According to r2SCAN meta-GGA, orthorhombic Ga2Na2GeS6 (No. 43) has a largest electro-optic tensor element rij of 1.42 pm/V, a maximum electro-optic figure of merit n³r of 12.2 pm/V and a largest electro-optic n³r normalised to the permittivity along the field of 1.59 pm/V. According to r2SCAN meta-GGA, α-cuprous aluminum chloride has a largest electro-optic tensor element rij of 1.52 pm/V, a maximum electro-optic figure of merit n³r of 7.52 pm/V and a largest electro-optic n³r normalised to the permittivity along the field of 1.73 pm/V. At the r²SCAN and r²SCAN+rVV10 level, Cd4TeSe3 (P-43m) shows a largest electro-optic tensor element rij of 4.80 pm/V, a maximum electro-optic figure of merit n³r of 86.3 pm/V, a largest electro-optic n³r normalised to the permittivity along the field of 8.48 pm/V and a real part of the refractive index of 2.62. According to r2SCAN meta-GGA, rhombohedral GaZn2SbO6 (No. 146) has a largest electro-optic tensor element rij of 0.97 pm/V, a maximum electro-optic figure of merit n³r of 8.60 pm/V and a largest electro-optic n³r normalised to the permittivity along the field of 0.56 pm/V.